First-principles data

Compound, Symmetry, Method, Result
ordered CdSe0.75Te0.25, P3m1, PET-MAD-S 1.6 (machine-learned potential), unit cell volume 243.0 Å³; number of atoms in the cell 8
ScSn2, I41/amd, r²SCAN, unit cell volume (24 atoms) 564.7 Å³; volume per atom 23.53 Å³